Calculated properties

| Formula | Space group | Functional | Cell volume [Å³] | Number of atoms in the cell |
|---|---|---|---|---|
| HfPd₂Cu | I4/mmm | DFT-PBEsol | 119.4 | 8 |